| formula | space group | functional | result |
|---|---|---|---|
| Ca-Cu-Ga compound CaCuGa | #62 | r2SCAN | mean Bader charge (Ca) 1.35 e; mean Bader charge (Cu) -0.76 e; mean Bader charge (Ga) -0.59 e |
| Cr3Mn3P2 (chromium manganese phosphide) | #5 | r2SCAN | mean Bader charge (Cr) 0.47 e; mean Bader charge (Mn) 0.50 e; mean Bader charge (P) -1.45 e |
| Ta-Ni-Rh compound TaNi8Rh6 | #2 | r2SCAN | mean Bader charge (Ta) 1.50 e; mean Bader charge (Ni) 0.07 e; mean Bader charge (Rh) -0.34 e |
| AsIrSb | #14 | r2SCAN | mean Bader charge (Ir) -0.56 e; mean Bader charge (Sb) 0.57 e; mean Bader charge (As) -0.01 e |
| LiMnP2S6 | #5 | r2SCAN+rVV10 | mean Bader charge (Li) 0.90 e; mean Bader charge (Mn) 1.32 e; mean Bader charge (P) 1.29 e; mean Bader charge (S) -0.80 e |
| C7H6BrN5 | #2 | r2SCAN+rVV10 | mean Bader charge (C) 0.34 e; mean Bader charge (H) 0.11 e; mean Bader charge (N) -0.60 e; mean Bader charge (Br) -0.08 e |
| C3H9Br2N | #14 | r2SCAN+rVV10 | mean Bader charge (C) 0.17 e; mean Bader charge (H) 0.17 e; mean Bader charge (N) -1.12 e; mean Bader charge (Br) -0.45 e |
| Ba-Rh-Sn compound Ba2RhSn2 | #12 | r2SCAN | mean Bader charge (Ba) 1.18 e; mean Bader charge (Rh) -1.08 e; mean Bader charge (Sn) -0.64 e |